DFT results

orthorhombic ZnMoTeO6 (space group P21212, no. 18), neutral Zn-site vacancy, under zinc-rich conditions
functional: r2SCAN+rVV10
formation energy before relaxation: 7.61 eV
ΔM_tot: 2 μ_B